Computed values

formula & space group & method & result \\
\hline
potassium lithium osmium bromide KLiOsBr6 & #163 & r2SCAN+rVV10 & electron mass (in the ab plane) 9.1 m_e; electron mass (along c) 7.2 m_e \\
C12H9FOS2 & #4 & r2SCAN+rVV10 & electron mass (at 2° from a) 2.3 m_e; electron mass (along b) 15 m_e; electron mass (at 2° from the normal to the ab plane) 24 m_e \\
MnVO4·H2O & #15 & r2SCAN+U & electron mass (along b) 0.95 m_e; electron mass (at 3° from c) 1.2 m_e; electron mass (at 3° from the normal to the bc plane) 14 m_e \\
radium lanthanum platinum oxide RaLa2PtO5 & #127 & r2SCAN & electron mass (in the ab plane) 0.67 m_e; electron mass (along c) 1.5 m_e \\
Na4Cd2Si3O10 & #15 & r2SCAN & electron mass (along b) 0.44 m_e; electron mass (at 4° from the normal to the ab plane) 0.45 m_e; electron mass (at 4° from a) 0.47 m_e \\
YBi3O6 & R-3 & r2SCAN & electron mass (in the ab plane) 0.94 m_e; electron mass (along c) 2.0 m_e \\
C16H14INO & #4 & r2SCAN+rVV10 & electron mass (at 10° from [10−1]) 2.5 m_e; electron mass (along b) 5.6 m_e; electron mass (at 13° from [101]) 11 m_e \\
Cs2LiAsS4 & #70 & r2SCAN+rVV10 & electron mass (along b) 0.78 m_e; electron mass (along a) 1.3 m_e; electron mass (along c) 1.5 m_e \\
Na4CdGe2Se6 & #5 & r2SCAN & electron mass (at 10° from [101]) 0.53 m_e; electron mass (along b) 0.57 m_e; electron mass (at 4° from [10−1]) 4.3 m_e \\
K2Mn3(SO4)3(OH)2·2H2O & #36 & r2SCAN+U & electron mass (along c) 0.51 m_e; electron mass (along b) 0.53 m_e; electron mass (along a) 0.60 m_e \\
C10H12Se4 & P21/c & r2SCAN+rVV10 & electron mass (along b) 1.2 m_e; electron mass (at 4° from the normal to the ab plane) 2.5 m_e; electron mass (at 4° from a) 8.2 m_e \\
lithium nickel palladium oxide Li2Ni2PdO6 & #12 & r2SCAN+U & electron mass (along [101]) 1.2 m_e; electron mass (along b) 1.7 m_e; electron mass (at 2° from [10−1]) 11 m_e \\
sodium nickel scandium oxide Na3NiSc2O6 & #12 & r2SCAN+U & electron mass (along b) 16 m_e; electron mass (normal to the ab plane) 18 m_e \\
indium chromium zirconium sulfide In2CrZr2S6 & #12 & r2SCAN & electron mass (at 8° from a) 0.59 m_e; electron mass (along b) 1.9 m_e; electron mass (at 8° from the normal to the ab plane) 2.5 m_e \\
Ca3Fe2Hf2SiO12 & #142 & r2SCAN+U & electron mass (along c) 18 m_e \\
Pd(AsF6)2 & #2 & r2SCAN+rVV10 & electron mass (along a) 2.5 m_e; electron mass (at 25° from [01−1]) 49 m_e \\
InRuF6 & C2/m & r2SCAN+rVV10 & electron mass (at 5° from [10−1]) 25 m_e; electron mass (along b) 47 m_e \\
K3InSi2O7 & #194 & r2SCAN & electron mass (in the ab plane) 0.49 m_e; electron mass (along c) 0.43 m_e \\
Hg2AsBr & Pmma & r2SCAN+rVV10 & electron mass (along b) 0.050 m_e; electron mass (along a) 0.27 m_e; electron mass (along c) 0.27 m_e \\
MnAl2Se3S & #1 & r2SCAN & electron mass (at 7° from [1−1−1]) 1.5 m_e; electron mass (at 25° from the normal to the bc plane) 2.4 m_e; electron mass (at 18° from [01−1]) 5.1 m_e \\
C30H22 & #2 & r2SCAN+rVV10 & electron mass (at 4° from [10−1]) 4.9 m_e; electron mass (at 19° from b) 21 m_e; electron mass (at 29° from the normal to the bc plane) 33 m_e \\
zinc manganese sulfide Zn4MnS5 & #8 & r2SCAN & electron mass (along b) 0.25 m_e; electron mass (at 17° from [101]) 0.28 m_e; electron mass (at 2° from [10−1]) 0.32 m_e \\
strontium iron oxide Sr2FeO3 & #71 & r2SCAN+U & electron mass (along a) 0.29 m_e; electron mass (along b) 0.87 m_e; electron mass (along c) 4.4 m_e \\
C2H8Cl3MnN & P21/c & r2SCAN+rVV10 & electron mass (at 2° from c) 17 m_e \\